DFT results

According to HSE06 + SOC, electrons in the conduction band of Ag6SiO4(SeO4) (I41/amd) has a (PF/τ)_max (300 K) of 3.2 ×10¹⁰ W/(m K² s), a (PF/τ)_max (600 K) of 8.4 ×10¹⁰ W/(m K² s) and a (PF/τ)_max (900 K) of 16 ×10¹⁰ W/(m K² s).